DFT (r2SCAN) run on MoN₄Sr₃ (space group C2/c) finished: occupation n_4d per Mo atom = 3.9, band center ε_4d − E_VBM of occupied Mo states = -3.01 eV, occupation n_2p per N atom = 4.4, band center ε_2p − E_VBM of occupied N states = -1.48 eV
DFT (r2SCAN) run on C₃S₃Ta₄V₂ (space group C2/c) finished: occupation n_3p per S atom = 4.6, occupied S 3p band center relative to the Fermi level = -5.87 eV